First-principles data

HfZrSe2Te2 [C2/m], -2.4% biaxial strain in the (100) plane, other dimensions held by MS-PBEl -> theoretical E$_{gap}$ 0.00 eV
TeSe3O8 [Ama2], -1% uniaxial strain along [010] by HSE06+D3(BJ) -> theoretical E$_{gap}$ 4.65 eV
C$_{13}$H$_{16}$N$_2$O$_9$ [P2$_1$, no. 4] by HSE06 hybrid DFT -> theoretical E$_{gap}$ 4.77 eV
La$_3$YO$_6$ [P3m1, no. 156] by HSE06 hybrid DFT -> theoretical E$_{gap}$ 5.43 eV